Simulation summary

Zn5S3Se2 in R3m, #160 by SevenNet-0 (machine-learned potential) -> unit-cell volume (hexagonal axes) 647.1 Å³, number of formula units Z 3, volume per atom 21.57 Å³